DFT results

Formula	Symmetry	Method	Remark	Net magnetic moment [μB/formula unit]
hexagonal Al26 B54 Tm1	P6/mmm, #191	DFT-r2SCAN	4f moments left out	0.00
Cu3GeO4	Cm	DFT-PBE	-	1.13
monoclinic La1 Mn3	Pm, #6	DFT-r2SCAN	-	0.4
BaSi6ON8	Imm2	DFT-r2SCAN	-	0.00
monoclinic Ir2 Nd5	C2/c, #15	DFT-r2SCAN	4f moments left out	0.00
TaCo2Ni	I-4m2	DFT (LDA)	-	1.36
Ca23GaZr4O32	Cm	r²SCAN0	the magnetic order is undecided	1.00
hexagonal Mn1 Sn4 Ti1	P6222, #180	DFT-PBE	-	2.55